DFT results

## AlMo3Nb3Ta [R3]
DFT (PBEsol) results
conventional cell volume (hexagonal axes): 394.4 Å³
number of atoms in the cell: 24

## Cr4O5F2 [C2/c]
r²SCAN+U+rVV10 results
conventional cell volume (44 atoms): 456.7 Å³
volume per atom: 10.38 Å³